Calculated properties

| compound | space group | method | result |
|---|---|---|---|
| GaAl2P3 | C222 | PET-OMAD-S (machine-learned potential) | unit cell volume (Z = 4) 488.5 Å³ |
| Fe₂SSe | P6̄m2 | DFT-LDA | unit cell volume (4 atoms) 49.47 Å³; volume per atom 12.37 Å³ |